Simulation summary

K$_{4}$Sm$_{3}$NpS$_{8}$ (space group R-3m) | r2SCAN+rVV10 | abs(m$_{s}$) on Np (SOC, no 4f moments) 3.52 μB | total spin moment without the 4f contribution (with SOC) 3.87 μB per formula unit
DyIrF$_{7}$ (space group P2$_{1}$) | r²SCAN | abs(m$_{s}$) on Ir (SOC, no 4f moments) 0.29 μB | total spin moment without the 4f contribution (with SOC) 0.57 μB per formula unit